Q: What does r2SCAN give for Si: the Si(001) surface with 2 N, 1 O and 1 H added, and 1 Si removed, structure 236af5?
A: The net change in energy since the start is 0.37 eV.